First-principles data

Crystal	Space group	System	Method	Remark	Defect formation energy at mid-gap [eV]
H-type La₂Si₂O₇	-	Cl substitutional on O (Cl_O), 2i site at (0.06, 0.98, 0.15), under the growth conditions most favorable for the defect	r2SCAN with HSE06 band edges	-	1.06
ZrGeTe4	Cmc21	O on Te's site, site 4a at 0 0.22 0.42, in the growth that favours it most	r2SCAN+rVV10 with HSE06 band edges	-	1.69
hexagonal YInO₃	No. 185	Ho substitutional on Y (Ho_Y), 2a site (0, 0, 0), most favorable growth conditions for the defect	r2SCAN with HSE06 band edges	further charges may be stable	0.12
triclinic BiZn₂VO₆	No. 2	vacancy on the O sublattice (v_O), 2i site at (0.44, 0.62, 0.19), under the growth conditions most favorable for the defect	r2SCAN with HSE06 band edges	-	0.36
α-YSF	-	Zr substitutional on Y (Zr_Y), under the most favorable growth conditions for the defect	r2SCAN with HSE06 band edges	further charges may be stable	-0.03
monoclinic RhAs₂	No. 14	Si substitutional on As (Si_As), Wyckoff 4e, fractional coordinates (0.16, 0.13, 0.82), defect formation energy minimized over allowed chemical potentials	r2SCAN with HSE06 band edges	-	0.57
orthorhombic Cu₂HgSiS₄	No. 31	Mg substitutional on Cu (Mg_Cu), under the most favorable growth conditions for the defect	r2SCAN with HSE06 band edges	further charges may be stable	0.69
monoclinic Mg₂Sn₂As₃P	No. 5	H at an interstitial site (Hᵢ), under the most favorable growth conditions for the defect	r2SCAN+rVV10 with HSE06 band edges	-	1.34
tetragonal ThNI	No. 129	vacancy on the N sublattice (V_N), under the most favorable growth conditions for the defect	r2SCAN+rVV10 with HSE06 band edges	further charges may be stable	-0.88
orthorhombic SrCaZnP₂	No. 36	C substitutional on P (C_P), 4a site (0, 0.17, 0.73), most favorable growth conditions for the defect	r2SCAN with HSE06 band edges	further charges may be stable	2.49
Ba3CaSi2	Ibam	interstitial Ba, in the growth that favours it most	r2SCAN with HSE06 band edges	further charges may be stable	0.66
delta-GaSe	No. 186	I substitutional on Se (I_Se), 2a site (0, 0, 0.36), most favorable growth conditions for the defect	r2SCAN+rVV10 with HSE06 band edges	-	1.43
diopside (CaMgSi₂O₆)	No. 15	F substitutional on O (F_O), 8f site at (0.14, 0.25, 0.68), most favorable growth conditions for the defect	r2SCAN with HSE06 band edges	-	0.33
MgZnSe2	Pmn21	interstitial Mg, in the growth that favours it most	r2SCAN+rVV10 with HSE06 band edges	further charges may be stable	1.46
LiNbO3-type ZnGeO₃	No. 161	H at an interstitial site (Hᵢ), under the most favorable growth conditions for the defect	r2SCAN with HSE06 band edges	-	0.17
Y4Si2O7S3	I41/amd	F on O's site, site 16h at 0 0.02 0.17, in the growth that favours it most	r2SCAN with HSE06 band edges	-	0.58
MgZn3S4	I-42m	interstitial H, in the growth that favours it most	r2SCAN with HSE06 band edges	-	1.97
MgHgO2	R-3m	Li on Mg's site, in equilibrium with the phases into which the crystal would decompose	r2SCAN with HSE06 band edges	further charges may be stable	1.49
podlesnoite (BaCa₂(CO₃)₂F₂)	-	La substitutional on Ca (La_Ca), under the most favorable growth conditions for the defect	r2SCAN with HSE06 band edges	-	0.54
orthorhombic InAl₄Sb₅	No. 44	In-on-Al antisite (In_Al), Wyckoff 4d, x = 0, y = 0.2, z = 0.0, most favourable chemical potentials for this defect	r2SCAN+rVV10 with HSE06 band edges	-	0.00
hexagonal AgCuAl₂O₄	No. 187	Ag-on-Cu antisite (Ag_Cu), under the most favorable growth conditions for the defect	r2SCAN with HSE06 band edges	-	0.21
hexagonal W₂MoSe₂S₄	No. 187	vacancy on the S sublattice (V_S), 2h (1/3, 2/3, z) site with z = 0.41, growth conditions minimizing the defect formation energy	r2SCAN+rVV10 with HSE06 band edges	further charges may be stable	2.12
tetragonal BaAl₂Te₄	No. 125	vacancy on the Al sublattice (V_Al), Wyckoff 2d, x = 0.75, y = 0.25, z = 0.5, most favourable chemical potentials for this defect	r2SCAN+rVV10 with HSE06 band edges	-	2.06
wurtzite-stannite Cu₂CdSnS₄	-	H at an interstitial site (Hᵢ), under the most favorable growth conditions for the defect	r2SCAN with HSE06 band edges	further charges may be stable	1.38